DFT results

Crystal  Space group  Method  Remark  Result
CsAgTe  #129  r²SCAN  -  volume of the conventional unit cell (Z = 2) 215.9 Å³
Co5PtCu  #107  HSE06  doubtful: the cell isn't fully relaxed  volume of the conventional unit cell 173.0 Å³; number of formula units Z 2; volume per atom 12.36 Å³
UGeTe4  #36  r²SCAN  -  volume of the conventional unit cell (24 atoms) 817.0 Å³
MgPdTeO6  #30  r²SCAN  -  volume of the conventional unit cell (36 atoms) 383.8 Å³
Ti3Mo4  #166  EAM (force field)  -  volume of the conventional unit cell (hexagonal axes, Z = 3) 342.8 Å³; volume per atom 16.32 Å³
W2C  #166  LDA  -  volume of the conventional unit cell (hexagonal axes, 9 atoms) 109.0 Å³; volume per atom 12.11 Å³
CdLaPd2  R-3m  r²SCAN  -  volume of the conventional unit cell (hexagonal axes, Z = 3) 265.6 Å³; volume per atom 22.14 Å³
PtAg2Cu  #65  PET-OMat-S (machine-learned potential)  -  volume of the conventional unit cell 126.1 Å³; number of formula units Z 2